Zn<sub>3</sub>Fe<sub>3</sub>Ru<sub>2</sub>OsTa<sub>3</sub> in Imm2, no. 44 was studied in HISS (remark: doubtful), where its unit-cell volume (24 atoms) equals 344.1 Å³ and its volume per atom equals 14.34 Å³. Within PBEsol, Al<sub>2</sub>Ag in I4/mmm, no. 139 is found to have a unit-cell volume (6 atoms) of 97.92 Å³. Bi<sub>2</sub>NiTi<sub>6</sub> in P-62m, no. 189 was studied in LDA, where its unit-cell volume (Z = 1) equals 156.5 Å³. Within r²SCAN, Fe5Co2P in I4/mmm is found to have a unit-cell volume of 183.2 Å³ and a number of formula units Z of 2. zinc-blende AlAs in F-43m was studied in PBEsol, where its unit-cell volume (Z = 4) equals 183.2 Å³ and its volume per atom equals 22.90 Å³. Within MACE-MPA-0 (machine-learned potential), Pt<sub>2</sub>Ta in Cmcm, no. 63 is found to have a unit-cell volume of 195.9 Å³ and a number of formula units Z of 4. Within GFN1-xTB (tight binding), AlIn<sub>3</sub>P<sub>2</sub>As<sub>2</sub> in R3m, no. 160 is found to have a unit-cell volume (hexagonal axes, 24 atoms) of 604.9 Å³. Within PET-OMat-S (machine-learned potential), MoTi<sub>3</sub>Ge<sub>2</sub> in P-3m1, no. 164 is found to have a unit-cell volume (Z = 1) of 93.08 Å³. AmK<sub>5</sub>O<sub>6</sub> in C2/m, no. 12 was studied in r²SCAN, where its unit-cell volume (Z = 2) equals 426.7 Å³ and its volume per atom equals 17.78 Å³. Within Stillinger-Weber (force field), HgCdSeTe in P3m1, no. 156 is found to have a unit-cell volume of 369.8 Å³ and a number of formula units Z of 3. Cr<sub>2</sub>La<sub>2</sub>B<sub>3</sub> in C2/m, no. 12 was studied in r²SCAN, where its unit-cell volume equals 1031 Å³ and its number of atoms in the cell equals 56. Within HSE06, Ge<sub>2</sub>C in I-4m2, no. 119 is found to have a unit-cell volume of 180.0 Å³ and a number of atoms in the cell of 12. Cu<sub>3</sub>GaY<sub>2</sub>O<sub>6</sub> in C2/m, no. 12 was studied in PBEsol (remark: doubtful: it relaxed to a cell whose proportions differ from the given one's by over 8%), where its unit-cell volume equals 327.5 Å³ and its number of atoms in the cell equals 24. face-centered cubic Nb was studied in SCAN, where its unit-cell volume equals 75.27 Å³ and its number of atoms in the cell equals 4. GaPdLa<sub>2</sub> in Pmma, no. 51 was studied in r²SCAN, where its unit-cell volume equals 214.2 Å³ and its number of atoms in the cell equals 8. Within GAM, SrCO<sub>3</sub> in R3m, no. 160 is found to have a unit-cell volume (hexagonal axes) of 203.3 Å³, a number of formula units Z of 3 and a volume per atom of 13.55 Å³. Ca<sub>3</sub>NAs in P6<sub>3</sub>/mmc, no. 194 was studied in r²SCAN, where its unit-cell volume equals 220.0 Å³ and its number of atoms in the cell equals 10. VTa<sub>2</sub>N<sub>3</sub> in Amm2, no. 38 was studied in PBEsol, where its unit-cell volume (Z = 2) equals 119.2 Å³. Within LDA, PdSiGe in Pmn21 is found to have a unit-cell volume (6 atoms) of 97.12 Å³. NiFe<sub>4</sub>Cr in F-43m, no. 216 was studied in HSEsol, where its unit-cell volume equals 310.8 Å³ and its number of atoms in the cell equals 24. Within PBEsol, NbTa<sub>2</sub>TiO<sub>8</sub> in Imm2, no. 44 is found to have a unit-cell volume of 273.1 Å³, a number of atoms in the cell of 24 and a volume per atom of 11.38 Å³. V<sub>2</sub>Cs<sub>2</sub>Br<sub>5</sub>F in Amm2, no. 38 was studied in r2SCAN+U, where its unit-cell volume equals 625.0 Å³ and its number of formula units Z equals 2. WCrFe<sub>2</sub>N<sub>4</sub> in Cmcm, no. 63 was studied in r²SCAN, where its unit-cell volume (Z = 4) equals 301.8 Å³ and its volume per atom equals 9.430 Å³. Within rev-vdW-DF2, CuGe<sub>2</sub>SnO<sub>5</sub> in P3m1, no. 156 is found to have a unit-cell volume of 132.8 Å³ and a number of formula units Z of 1.